{"formula": "ScFeCo", "sg": "Imma", "xc": "SevenNet-l3i5 (machine-learned potential)", "conventional cell volume [Å³]": 164.1, "number of atoms in the cell": 12}
{"formula": "CaLa2O4", "sg": "Fd-3m", "xc": "DFT (r2SCAN)", "unit cell volume [Å³]": 1044, "number of formula units Z": 8}
{"formula": "Mg₂BaN₂", "sg": "P-3m1", "xc": "DFT (PBEsol)", "unit-cell volume (Z = 1) [Å³]": 77.53}
{"formula": "Mo₂CoCsO₈", "sg": "P-1", "xc": "PBE+U", "volume of the conventional unit cell [Å³]": 231.8, "number of formula units Z": 1}
{"formula": "Al₆Ti₂Nb", "sg": "C222", "xc": "DFT (PBEsol)", "unit-cell volume (18 atoms) [Å³]": 297.3}
{"formula": "ZrSeF₂", "sg": "P-1", "xc": "r²SCAN+rVV10", "unit-cell volume [Å³]": 1370, "number of formula units Z": 20}
{"formula": "ordered Hf₀.₅Ti₁.₅C", "sg": "Pm", "xc": "HSEsol", "volume of the conventional unit cell [Å³]": 81.55, "number of atoms in the cell": 6, "volume per atom [Å³]": 13.59}
{"formula": "ScSi2", "sg": "P21/m", "xc": "r²SCAN+D3(BJ)", "unit-cell volume (Z = 2) [Å³]": 98.87}
{"formula": "cubic perovskite strontium titanate", "xc": "LDA+U", "volume of the unit cell (Z = 1) [Å³]": 57.72, "volume per atom [Å³]": 11.54}
{"formula": "MnZnLi₂F₆", "sg": "R3", "xc": "DFT (r2SCAN)", "unit cell volume (hexagonal axes) [Å³]": 317.1, "number of atoms in the cell": 30, "volume per atom [Å³]": 10.57}
{"formula": "IrHf₂Ge", "sg": "Cm", "xc": "DFT (r2SCAN)", "unit cell volume (Z = 4) [Å³]": 293.8}
{"formula": "Al₄Pt", "sg": "R-3m", "xc": "DFT (PBEsol)", "cell volume (hexagonal axes) [Å³]": 235.5, "number of atoms in the cell": 15}
{"formula": "niobium monoselenide", "sg": "P6₃/mmc", "xc": "PET-MAD-S 1.6 (machine-learned potential)", "cell volume V [Å³]": 70.43, "number of atoms in the cell": 4}
{"formula": "AlAgFr₂I₆", "sg": "Fm-3m", "xc": "r²SCAN+rVV10", "volume of the unit cell [Å³]": 1553, "number of formula units Z": 4}
{"formula": "GaDy", "sg": "Cmcm", "xc": "r²SCAN+rVV10", "unit cell volume [Å³]": 186.6, "number of atoms in the cell": 8}
{"formula": "Y₂NBi", "sg": "P4/nmm", "xc": "DFT (PBEsol)", "unit cell volume [Å³]": 181.4, "number of formula units Z": 2}
{"formula": "Co₅CuLi₈KSi₅O₂₀", "sg": "Pc", "xc": "r²SCAN+U", "unit cell volume [Å³]": 882.4, "number of atoms in the cell": 80}
{"formula": "Ba2Cu3NiP8", "sg": "P-4m2", "xc": "DFT (r2SCAN)", "unit cell volume (14 atoms) [Å³]": 258.6, "volume per atom [Å³]": 18.47}
{"formula": "ZrBa₂Se₂S₂", "sg": "I4/mmm", "xc": "DFT (r2SCAN)", "unit cell volume (14 atoms) [Å³]": 410.8}
{"formula": "TlLuBeS3", "sg": "Cmcm", "xc": "DFT (r2SCAN)", "unit cell volume (24 atoms) [Å³]": 551.3}
{"formula": "iron", "sg": "Im-3m", "xc": "MACE-MPA-0 (machine-learned potential)", "volume of the unit cell [Å³]": 23.80, "number of atoms in the cell": 2}
{"formula": "MgCd2SeTe2", "sg": "Cm", "xc": "PET-OMAD-S (machine-learned potential)", "cell volume [Å³]": 380.1, "number of formula units Z": 2}
{"formula": "Cu₇Ge", "sg": "Fm-3m", "xc": "DFT (PBEsol)", "unit-cell volume [Å³]": 375.6, "number of atoms in the cell": 32}
{"formula": "TaHf₅N₆", "sg": "C2/m", "xc": "DFT (r2SCAN)", "volume of the unit cell [Å³]": 274.1, "number of atoms in the cell": 24}
{"formula": "NaAgCuAuS2", "sg": "Fddd", "xc": "DFT (r2SCAN)", "cell volume V [Å³]": 1894, "number of atoms in the cell": 96, "volume per atom [Å³]": 19.73}
{"formula": "Sc6As2SeS", "sg": "Pm", "xc": "SG4", "unit cell volume [Å³]": 203.9, "number of formula units Z": 1}
{"formula": "C₆H₁₀O₆", "sg": "C2", "xc": "r²SCAN+D3(BJ)", "cell volume (Z = 2) [Å³]": 382.7}
{"formula": "Na4SO5", "sg": "I4", "xc": "DFT (PBEsol)", "unit cell volume [Å³]": 236.1, "number of formula units Z": 2}
{"formula": "VTi₂WS₈", "sg": "Cmm2", "xc": "DFT (r2SCAN)", "volume of the conventional unit cell [Å³]": 451.0, "number of atoms in the cell": 24}
{"formula": "Ta6Nb6PdPt3", "sg": "R3", "xc": "DFT (r2SCAN)", "unit cell volume (hexagonal axes) [Å³]": 829.4, "number of formula units Z": 3, "volume per atom [Å³]": 17.28}
{"formula": "hexagonal lithium cadmium borate", "xc": "DFT (r2SCAN)", "cell volume V [Å³]": 194.6, "number of formula units Z": 3}
{"formula": "TlAgI₂", "sg": "I4/mcm", "xc": "DFT (PBEsol)", "volume of the unit cell [Å³]": 510.0, "number of formula units Z": 4, "volume per atom [Å³]": 31.88}